Simulation summary

At the DFT-r2SCAN level, CsRhMo2O8 (space group P-3m1) shows a hydrostatic pressure coefficient of the energy gap of 12.6 meV/GPa, a calculated slope of E_g versus the natural logarithm of volume of -0.31 eV, a calculated volume deformation potential of the minimum direct band gap of -0.42 eV and a modulus of hydrostatic compression of 24.5 GPa.
According to DFT-r2SCAN, Ba3CuTa2O9 (space group C2/m) (remark: elastically unstable) has an elastic stiffness constant C46 of 67.5 GPa.